| crystal | symmetry | system | theory | result |
|---|---|---|---|---|
| Ti5Si | R32 | (01-12) surface, ending in half a plane of TiSi over Ti | r2SCAN meta-GGA | surface energy 2.18 J/m2 |
| tetragonal Mn4FeAl5(101) slab | P4/mmm | film thickness 11.0 Å | DFT (PBEsol) | total magnetic moment per atom 1.08 μB/atom |
| Mn2FeF6 | P42/mnm | - | HSE06 hybrid DFT | computed band gap 3.50 eV |
| orthorhombic Ti5CrCo6 | Cmmm | - | r2SCAN meta-GGA | magnetization 0.58 T; Fermi-level spin polarization 63 % |